First-principles data

The (H_i–Ga_Sn) defect complex in rutile SnO2 was studied in HSE (remark: shallow levels aren't counted), where its highest charge state in which the defect is stable equals 1 e and its lowest charge at which the defect is stable equals 0 e.

A vacancy of Zn next to interstitial H in ZnTe in F-43m was studied in HSE (remark: shallow levels aren't counted), where its highest charge state in which the defect is stable equals 0 e.

Within HSE, Si on Ga's site next to interstitial H in CuAu-I ordered InGaAs2 in P-4m2 (an ordered alloy) (remark: Si_Ga–H_i(+2) can rearrange into a lower defect; shallow levels aren't counted) is found to have a highest charge state in which the defect is stable of 2 e.

Within HSE, the (Si_B–As_B) defect complex in cubic BAs (remark: shallow levels aren't counted) is found to have a highest charge state in which the defect is stable of 3 e and a lowest charge at which the defect is stable of -1 e.

Within HSE, the (Si_C–B_C) defect complex in diamond (C) (remark: shallow levels aren't counted) is found to have a highest charge state in which the defect is stable of 1 e and a lowest charge at which the defect is stable of -1 e.

The (La_Zr–Cl_O) defect complex in monoclinic ZrO2 was studied in HSE (remark: shallow levels aren't counted), where its highest charge state in which the defect is stable equals 4 e and its lowest charge at which the defect is stable equals -1 e.